Calculated properties

bismuth iron garnet (Bi3Fe5O12) by DFT-r2SCAN -> unit cell volume 1998 Å³, number of formula units Z 8
Zn2MgAl2 (I4/mmm) by HISS -> conventional cell volume 178.9 Å³, number of atoms in the cell 10